SrSiF6 (R-3) (on the lattice of CaSiF6) was studied in DD-RSH-CAM, where its calculated lowest direct band-gap energy E_dir equals 15.20 eV. Holes in zinc-blende GaP (F-43m) was studied in PBEsol on HSE06 bands with spin–orbit coupling (remark: The power factor isn't converged with the carriers' mesh of wavevectors), where its maximum phonon energy equals 48 meV. Within DFT (r2SCAN), RhPtGaAl (P4mm) is found to have an average Bader charge of Rh of -1.25 e, an average Bader charge of Pt of -1.57 e, an average Bader charge of Ga of 0.71 e and an average Bader charge of Al of 2.12 e. GaTi2V2Se8 (Imm2) was studied in DFT (r2SCAN), where its hull distance equals 0.0 meV per atom, its E_coh per atom equals 4.33 eV per atom and its D_calc equals 5.27 g/cc.